DFT results

1. zirconium tungsten titanium carbide ZrWTi2C4 in I-4m2, no. 119: DFT (PBEsol) lowest optical phonon at the zone centre (negative if imaginary) 178.7 cm⁻¹, resistivity from phonons at 300 K (in the basal plane) 40.67 μΩ cm, resistivity from phonons at 300 K (along c) 39.13 μΩ cm, electron-phonon coupling constant λ 0.819, electrons' mean free path at 300 K 3.627 nm